Computed values

| Formula | Symmetry | Theory | Result |
|---|---|---|---|
| Ca2W2N5 | C2/m | DFT-r2SCAN | field gradient Vzz (Ca) 4.18 ×10²¹ V/m²; field gradient's asymmetry (Ca) 0.02; quadrupole coupling size (Ca) 4.12 MHz; highest NQR line (Ca) 0.883 MHz; field gradient Vzz (W) 28.6 ×10²¹ V/m²; field gradient's asymmetry (W) 0.39 |
| Cu2RhSc | I4/mmm | DFT-r2SCAN | field gradient Vzz (Sc) 0.39 ×10²¹ V/m²; field gradient's asymmetry (Sc) 0.00; quadrupole coupling size (Sc) 2.07 MHz; highest NQR line (Sc) 0.443 MHz; field gradient Vzz (Rh) -19.6 ×10²¹ V/m²; field gradient's asymmetry (Rh) 0.00 |
| TcNaKBr6 | P-31c | r²SCAN+rVV10 | field gradient Vzz (Br) 33.8 ×10²¹ V/m²; field gradient's asymmetry (Br) 0.11; quadrupole coupling size (Br) 252 MHz; highest NQR line (Br) 126 MHz |
| SnCo2Sc2 | Cmmm | DFT-r2SCAN | field gradient Vzz (Sc) -1.47 ×10²¹ V/m²; field gradient's asymmetry (Sc) 0.42; quadrupole coupling size (Sc) 7.83 MHz; highest NQR line (Sc) 1.65 MHz; field gradient Vzz (Co) -2.32 ×10²¹ V/m²; field gradient's asymmetry (Co) 0.75 |
| TlRb3Cs2F6 | C2/m | DFT-r2SCAN | field gradient Vzz (Cs) 2.26 ×10²¹ V/m²; field gradient's asymmetry (Cs) 0.90; quadrupole coupling size (Cs) 0.187 MHz; highest NQR line (Cs) 0.037 MHz; field gradient Vzz (Tl) 2.43 ×10²¹ V/m²; field gradient's asymmetry (Tl) 0.90 |
| RuFeCaSi2 | I-4m2 | DFT-r2SCAN | field gradient Vzz (Ru) 0.52 ×10²¹ V/m²; field gradient's asymmetry (Ru) 0.00; quadrupole coupling size (Ru) 5.80 MHz; highest NQR line (Ru) 1.74 MHz; field gradient Vzz (Si) 1.55 ×10²¹ V/m²; field gradient's asymmetry (Si) 0.62 |
| InScMnTe3 | Cmcm | r²SCAN+rVV10 | field gradient Vzz (Mn) -1.89 ×10²¹ V/m²; field gradient's asymmetry (Mn) 0.44; quadrupole coupling size (Mn) 15.0 MHz; highest NQR line (Mn) 4.36 MHz; field gradient Vzz (Sc) 1.44 ×10²¹ V/m²; field gradient's asymmetry (Sc) 0.27 |
| OsCs2Br2Cl4 | I4/mmm | r²SCAN+rVV10 | field gradient Vzz (Cs) 2.13 ×10²¹ V/m²; field gradient's asymmetry (Cs) 0.82; quadrupole coupling size (Cs) 0.177 MHz; highest NQR line (Cs) 0.035 MHz; field gradient Vzz (Br) 38.7 ×10²¹ V/m² |
| ZnRh2Ni | P4/mmm | DFT-r2SCAN | field gradient Vzz (Zn) -0.02 ×10²¹ V/m² |
| Al3YLa | Cmcm | DFT-r2SCAN | field gradient Vzz (La) -2.35 ×10²¹ V/m²; field gradient's asymmetry (La) 0.87; quadrupole coupling size (La) 11.7 MHz; highest NQR line (La) 2.30 MHz; field gradient Vzz (Y) -2.50 ×10²¹ V/m²; field gradient's asymmetry (Y) 0.34 |
| C13H17NO4S | P2_1 | r²SCAN+rVV10 | field gradient Vzz (N) -10.8 ×10²¹ V/m²; field gradient's asymmetry (N) 0.33; quadrupole coupling size (N) 5.32 MHz; highest NQR line (N) 4.43 MHz; field gradient Vzz (S) 6.24 ×10²¹ V/m²; field gradient's asymmetry (S) 0.68 |
| β-titanium hydrogen phosphate | - | r²SCAN+rVV10 | field gradient Vzz (Ti) 1.53 ×10²¹ V/m²; field gradient's asymmetry (Ti) 0.81; quadrupole coupling size (Ti) 9.16 MHz; highest NQR line (Ti) 1.83 MHz |
| Be2HgTl2Cl6 | P-1 | r²SCAN+rVV10 | field gradient Vzz (Tl) -4.72 ×10²¹ V/m²; field gradient Vzz (Be) -0.30 ×10²¹ V/m²; field gradient's asymmetry (Be) 0.77; quadrupole coupling size (Be) 0.385 MHz; highest NQR line (Be) 0.211 MHz |
| Ba5Na2Br12 | C2/m | r²SCAN+rVV10 | field gradient Vzz (Na) -0.26 ×10²¹ V/m²; field gradient's asymmetry (Na) 0.62; quadrupole coupling size (Na) 0.648 MHz; highest NQR line (Na) 0.344 MHz |
| Hg4CaF12 | I4/mmm | DFT-r2SCAN | field gradient Vzz (Ca) -0.85 ×10²¹ V/m²; field gradient's asymmetry (Ca) 0.00; quadrupole coupling size (Ca) 0.838 MHz; highest NQR line (Ca) 0.180 MHz |
| Ra3Co(CN)3 | P63/m | DFT-r2SCAN | field gradient Vzz (Ra) 25.5 ×10²¹ V/m²; field gradient's asymmetry (Ra) 0.35; field gradient Vzz (Co) 1.19 ×10²¹ V/m²; field gradient's asymmetry (Co) 0.00; quadrupole coupling size (Co) 12.0 MHz; highest NQR line (Co) 2.58 MHz |
| Rh4Sb3Te5 | R3 | DFT-r2SCAN | field gradient Vzz (Sb) 28.6 ×10²¹ V/m²; field gradient's asymmetry (Sb) 0.08; quadrupole coupling size (Sb) 376 MHz; highest NQR line (Sb) 113 MHz |
| AlMg2AgSe4 | I-42m | r²SCAN+rVV10 | field gradient Vzz (Ag) 4.24 ×10²¹ V/m²; field gradient's asymmetry (Ag) 0.00; field gradient Vzz (Mg) 0.183 ×10²¹ V/m²; field gradient's asymmetry (Mg) 0.00; quadrupole coupling size (Mg) 0.878 MHz; highest NQR line (Mg) 0.263 MHz |
| Nb3Ni2 | I4/mmm | DFT-r2SCAN | field gradient Vzz (Ni) -2.38 ×10²¹ V/m²; field gradient's asymmetry (Ni) 0.00; quadrupole coupling size (Ni) 9.32 MHz; highest NQR line (Ni) 4.66 MHz |
| AlPd4Sr4 | P4_2/n | DFT-r2SCAN | field gradient Vzz (Sr) -6.66 ×10²¹ V/m²; field gradient's asymmetry (Sr) 0.28; quadrupole coupling size (Sr) 49.1 MHz; highest NQR line (Sr) 8.14 MHz; field gradient Vzz (Pd) -6.73 ×10²¹ V/m²; field gradient's asymmetry (Pd) 0.70 |
| Mg2Ba | Fd-3m | DFT-r2SCAN | field gradient Vzz (Ba) 0.00 ×10²¹ V/m²; field gradient Vzz (Mg) 0.13 ×10²¹ V/m²; field gradient's asymmetry (Mg) 0.00; quadrupole coupling size (Mg) 0.627 MHz; highest NQR line (Mg) 0.188 MHz |
| Zr2Sc3N4 | R-3m | DFT-r2SCAN | field gradient Vzz (Zr) -0.78 ×10²¹ V/m²; field gradient's asymmetry (Zr) 0.00; quadrupole coupling size (Zr) 3.32 MHz; highest NQR line (Zr) 0.997 MHz |
| PtCdSr3O6 | R-3c | DFT-r2SCAN | field gradient Vzz (Sr) -4.00 ×10²¹ V/m²; field gradient's asymmetry (Sr) 0.63; quadrupole coupling size (Sr) 29.5 MHz; highest NQR line (Sr) 4.76 MHz; field gradient Vzz (Cd) -9.56 ×10²¹ V/m²; field gradient's asymmetry (Cd) 0.00 |
| InPt3Mg3 | R-3m | DFT-r2SCAN | field gradient Vzz (Mg) 2.43 ×10²¹ V/m²; field gradient's asymmetry (Mg) 0.11; quadrupole coupling size (Mg) 11.7 MHz; highest NQR line (Mg) 3.49 MHz; field gradient Vzz (In) 14.0 ×10²¹ V/m²; field gradient's asymmetry (In) 0.00 |